Simulation summary

Task: estimate the DFT (r2SCAN) result for Ca2Y2In3 (space group R-3m).
Answer: σ_abs/V for a small spherical nanoparticle in water at λ = 400–700 nm 20 μm²/μm³ and σ_abs/V for a small spherical nanoparticle in water at λ = 700–1350 nm 5.9 μm²/μm³

Q: What does r²SCAN+rVV10 give for KPdSb2 (space group R3m)?
A: The σ_abs/V for a small spherical nanoparticle in water at λ = 400–700 nm is 19 μm²/μm³ and the σ_abs/V for a small spherical nanoparticle in water at λ = 700–1350 nm is 6.3 μm²/μm³.

Q: What does r²SCAN+rVV10 give for Mg2ZrN2 (space group P-3m1)?
A: The σ_abs/V for a small spherical nanoparticle in water at λ = 400–700 nm is 27 μm²/μm³ and the σ_abs/V for a small spherical nanoparticle in water at λ = 700–1350 nm is 7.7 μm²/μm³.

Q: What does DFT (r2SCAN) give for YZn2Si2 (space group I4/mmm)?
A: The σ_abs/V for a small spherical nanoparticle in water at λ = 400–700 nm is 15 μm²/μm³ and the σ_abs/V for a small spherical nanoparticle in water at λ = 700–1350 nm is 4.2 μm²/μm³.

Task: estimate the DFT (r2SCAN) result for HfRh8Sb2 (space group Immm).
Answer: σ_abs/V for a small spherical nanoparticle in water at λ = 400–700 nm 12 μm²/μm³ and σ_abs/V for a small spherical nanoparticle in water at λ = 700–1350 nm 3.4 μm²/μm³

Q: What does DFT (r2SCAN) give for Y2Au2Al3 (space group C2/m)?
A: The σ_abs/V for a small spherical nanoparticle in water at λ = 400–700 nm is 19 μm²/μm³ and the σ_abs/V for a small spherical nanoparticle in water at λ = 700–1350 nm is 5.0 μm²/μm³.

Q: What does DFT (r2SCAN) give for HfRhIrIn (space group F-43m)?
A: The σ_abs/V for a small spherical nanoparticle in water at λ = 400–700 nm is 12 μm²/μm³ and the σ_abs/V for a small spherical nanoparticle in water at λ = 700–1350 nm is 6.9 μm²/μm³.

Task: estimate the DFT (r2SCAN) result for CaRh4P3 (space group P4/mmm).
Answer: σ_abs/V for a small spherical nanoparticle in water at λ = 400–700 nm 17 μm²/μm³ and σ_abs/V for a small spherical nanoparticle in water at λ = 700–1350 nm 4.7 μm²/μm³

Task: estimate the DFT (r2SCAN) result for Ti2VMo (space group Fm-3m).
Answer: σ_abs/V for a small spherical nanoparticle in water at λ = 400–700 nm 12 μm²/μm³ and σ_abs/V for a small spherical nanoparticle in water at λ = 700–1350 nm 4.9 μm²/μm³

Task: estimate the DFT (r2SCAN) result for Ba3ScTi2O9 (space group P-3m1).
Answer: σ_abs/V for a small spherical nanoparticle in water at λ = 400–700 nm 0.67 μm²/μm³ and σ_abs/V for a small spherical nanoparticle in water at λ = 700–1350 nm 1.2 μm²/μm³

Task: estimate the DFT (r2SCAN) result for Nb6VSn (space group Pm-3).
Answer: σ_abs/V for a small spherical nanoparticle in water at λ = 400–700 nm 12 μm²/μm³ and σ_abs/V for a small spherical nanoparticle in water at λ = 700–1350 nm 3.2 μm²/μm³

Q: What does DFT (r2SCAN) give for ThV2Al20 (space group Fd-3m)?
A: The σ_abs/V for a small spherical nanoparticle in water at λ = 400–700 nm is 11 μm²/μm³ and the σ_abs/V for a small spherical nanoparticle in water at λ = 700–1350 nm is 2.2 μm²/μm³.

Task: estimate the DFT (r2SCAN) result for Fe3AgN (space group Pm-3m).
Answer: σ_abs/V for a small spherical nanoparticle in water at λ = 400–700 nm 15 μm²/μm³ and σ_abs/V for a small spherical nanoparticle in water at λ = 700–1350 nm 6.1 μm²/μm³

Task: estimate the DFT (r2SCAN) result for Sc2SiSb (space group Cmcm).
Answer: σ_abs/V for a small spherical nanoparticle in water at λ = 400–700 nm 14 μm²/μm³ and σ_abs/V for a small spherical nanoparticle in water at λ = 700–1350 nm 6.0 μm²/μm³

Task: estimate the DFT (r2SCAN) result for Sr3Pd2Cu4 (space group C2/m).
Answer: σ_abs/V for a small spherical nanoparticle in water at λ = 400–700 nm 21 μm²/μm³ and σ_abs/V for a small spherical nanoparticle in water at λ = 700–1350 nm 10 μm²/μm³

Q: What does DFT (r2SCAN) give for CuV4S8 (space group F-43m)?
A: The σ_abs/V for a small spherical nanoparticle in water at λ = 400–700 nm is 13 μm²/μm³ and the σ_abs/V for a small spherical nanoparticle in water at λ = 700–1350 nm is 5.2 μm²/μm³.

Q: What does DFT (r2SCAN) give for Sc4SeS4 (space group C2/m)?
A: The σ_abs/V for a small spherical nanoparticle in water at λ = 400–700 nm is 6.7 μm²/μm³ and the σ_abs/V for a small spherical nanoparticle in water at λ = 700–1350 nm is 24 μm²/μm³.

Q: What does DFT (r2SCAN) give for Zn4Ga5Al2 (space group Immm)?
A: The σ_abs/V for a small spherical nanoparticle in water at λ = 400–700 nm is 3.6 μm²/μm³ and the σ_abs/V for a small spherical nanoparticle in water at λ = 700–1350 nm is 1.2 μm²/μm³.

Task: estimate the DFT (r2SCAN) result for CaThH4 (space group P4/mmm).
Answer: σ_abs/V for a small spherical nanoparticle in water at λ = 400–700 nm 31 μm²/μm³ and σ_abs/V for a small spherical nanoparticle in water at λ = 700–1350 nm 22 μm²/μm³

Task: estimate the DFT (r2SCAN) result for YSc3Cu4 (space group P4/mmm).
Answer: σ_abs/V for a small spherical nanoparticle in water at λ = 400–700 nm 27 μm²/μm³ and σ_abs/V for a small spherical nanoparticle in water at λ = 700–1350 nm 8.6 μm²/μm³

Q: What does r²SCAN+rVV10 give for TlAg2TeBr8 (space group P2/m)?
A: The σ_abs/V for a small spherical nanoparticle in water at λ = 400–700 nm is 13 μm²/μm³ and the σ_abs/V for a small spherical nanoparticle in water at λ = 700–1350 nm is 4.9 μm²/μm³.

Task: estimate the DFT (r2SCAN) result for Sc3AgC (space group I4/mcm).
Answer: σ_abs/V for a small spherical nanoparticle in water at λ = 400–700 nm 15 μm²/μm³ and σ_abs/V for a small spherical nanoparticle in water at λ = 700–1350 nm 7.4 μm²/μm³

Q: What does DFT (r2SCAN) give for CuAu5Zn8 (space group I-4)?
A: The σ_abs/V for a small spherical nanoparticle in water at λ = 400–700 nm is 11 μm²/μm³ and the σ_abs/V for a small spherical nanoparticle in water at λ = 700–1350 nm is 2.1 μm²/μm³.

Q: What does DFT (r2SCAN) give for Nb4ZnC2S (space group P-6m2)?
A: The σ_abs/V for a small spherical nanoparticle in water at λ = 400–700 nm is 15 μm²/μm³ and the σ_abs/V for a small spherical nanoparticle in water at λ = 700–1350 nm is 4.2 μm²/μm³.